r2SCAN gives Fr3GaF6 in Fm-3m a calculated least direct gap of 6.42 eV, a calculated band gap with spin-orbit coupling of 5.98 eV and a calculated least direct gap with spin-orbit coupling of 6.43 eV.
r2SCAN predicts that Cs2CdZnSc2Se3S3 in Amm2 has a calculated least direct gap of 2.19 eV.
HSE06 predicts that C4H7N7O4 in P-1 has a calculated least direct gap of 2.97 eV and a calculated band gap with spin-orbit coupling of 2.82 eV.
PBE gives gahnite (zinc aluminate) a calculated least direct gap of 3.86 eV.